| Crystal | Space group | Theory | Result |
|---|---|---|---|
| Bi₂TiAlO₆ | P4/mmm | PBE+U | volume of the unit cell 118.5 Å³; number of formula units Z 1 |
| Au₅Cu₄ | I4/mmm | SevenNet-0 (machine-learned potential) | volume of the unit cell (Z = 2) 277.7 Å³ |
| La₂ReOs₂B₅ | C2 | DFT-r2SCAN | volume of the unit cell 294.4 Å³; number of formula units Z 2 |
| Zr₃AlC | Pm-3m | DFT-PBEsol | volume of the unit cell 89.75 Å³; number of formula units Z 1 |
| YNi₂Au₃ | P-3m1 | DFT-r2SCAN | volume of the unit cell 100.7 Å³; number of formula units Z 1 |
| NbSn3S5Se3 | Cm | DFT-r2SCAN | volume of the unit cell 594.7 Å³; number of atoms in the cell 24; volume per atom 24.78 Å³ |
| A15 Mo3Si | Pm-3n | DFT-r2SCAN | volume of the unit cell (Z = 2) 116.6 Å³ |
| Al₅PAs₃Sb | R3m | DFT-r2SCAN | volume of the unit cell (hexagonal axes) 708.7 Å³; number of formula units Z 3; volume per atom 23.62 Å³ |
| Y2Ir | Fm-3m | DFT-r2SCAN | volume of the unit cell (12 atoms) 311.9 Å³ |
| Be₂Cd₃S₄Te | R3m | DFT-r2SCAN | volume of the unit cell (hexagonal axes, Z = 3) 679.8 Å³; volume per atom 22.66 Å³ |
| RuOsBeO | Pmc2₁ | DFT-r2SCAN | volume of the unit cell 503.0 Å³; number of formula units Z 12 |
| Ti₄AuGaN₂ | P-6m2 | DFT-r2SCAN | volume of the unit cell (Z = 1) 105.0 Å³; volume per atom 13.12 Å³ |